Calculated properties

Crystal  Method  Remark  Result
monolayer GaSe on Zr(0001)  r²SCAN+rVV10 with HSE06 band edges  the sheet didn't stay whole; this method failed a lab check: a barrier's change between two contacts, against spectra  n-SBH 1.68 eV; p-SBH 1.31 eV
ReSi on Si(111), with segregated Ge  r²SCAN with HSE06 band edges  this method failed its lab check  n-SBH 0.36 eV; p-SBH 0.76 eV
Au(001)–sinoite-structured Si2N2O(010) interface  r²SCAN+rVV10 with HSE06 band edges  -  n-SBH 4.44 eV
Ccce AuSn4(110) on Fm-3m Na2S(110)  r²SCAN+rVV10 with HSE06 band edges  this method failed a lab check: a barrier's change between two metals on one substrate  n-SBH 0.88 eV; p-SBH 2.71 eV